Computed values

compound & symmetry & case & method & remark & result \\
\hline
orthorhombic copper selenophosphate & Pmn2_1, No. 31 & - & DFT-r2SCAN & - & pressure derivative of the highest mode frequency 6.7 cm-1/GPa; Grueneisen coefficient of the highest-lying vibrational mode 1.26; lowest mode Grüneisen constant from 50 cm-1 upwards -0.8; K 72 GPa \\
tetragonal BeCdO2 & I-42d, No. 122 & - & DFT-HSE06 & - & cell parameter a 4.624 Å; unit-cell parameter c 7.748 Å \\
monoclinic Sr3MgGe2O8 & C2/c, No. 15 & - & r2SCAN shifted to the HSE06 gap & - & lowest photon energy with direct absorption coefficient α_dir ≥ 1 μm⁻¹ 5.81 eV; theoretical energy difference ΔE (absorption onset minus band gap) 0.15 eV; lowest photon energy with direct absorption coefficient α_dir ≥ 10 μm⁻¹ 6.44 eV; 589 nm absorption coefficient due to k-conserving transitions 0.00 per μm; η_max of an ideal 0.5 μm thick solar cell (direct transitions only) 0.0 % \\
tetragonal BaNiPtGe2 & I-4m2, No. 119 & - & DFT-r2SCAN & - & average Ba Bader charge 1.33 e; average Ni Bader charge -0.13 e; average Pt Bader charge -1.00 e; average Ge Bader charge -0.10 e \\
rhombohedral Ba7Ru4O15Cl2 & R-3m, No. 166 & - & DFT-r2SCAN & - & number of 5p electrons per barium atom in filled states 5.9; occupied Ba 5p band center relative to the Fermi level -12.64 eV; number of 4d electrons per ruthenium atom in filled states 5.7; occupied Ru 4d band center relative to the Fermi level -4.54 eV; number of 2p electrons per oxygen atom in filled states 5.0; occupied O 2p band center relative to the Fermi level -3.92 eV \\
Co3NiAs3S5 & R3 & Cu substituting for Co, 1 in 6 & r2SCAN+rVV10 & - & substitutional energy 0.84 eV \\
RuAl (100)/LaCuOS (001) & - & - & r2SCAN+rVV10 & this method failed a lab check: work of separation & W_sep 2.89 J/m^2 \\
tetragonal Pt3Ga & I4/mcm, No. 140 & (101) facet, 11.2 Å film & r2SCAN+SOC & doubtful: it includes the strain energy of another functional's geometry & surface energy σ 1.62 J/m^2 \\
Cu3VSe4 (100)/Si (100) & - & - & r2SCAN+rVV10 & - & minimum interfacial distance 2.40 Å \\
monoclinic Cd4Zn2Se3STe2 & C2, No. 5 & - & DFT-PBEsol & - & bulk modulus B0 53 GPa \\
tetragonal ScPaV2O8 & I-4, No. 82 & - & DFT-r2SCAN & - & basal-plane hole effective mass 4.5 m_e; mh* (∥ c) 1.2 m_e \\
LiPr2(CN2)2F3 & C2/c & - & DFT-r2SCAN & - & electric field gradient Vzz at Li 0.23 ×10²¹ V/m²; ηQ(Li) 0.54; magnitude of CQ(Li) 0.227 MHz; highest-frequency Li NQR line 0.119 MHz; electric field gradient Vzz at C -4.08 ×10²¹ V/m²; ηQ(C) 0.13 \\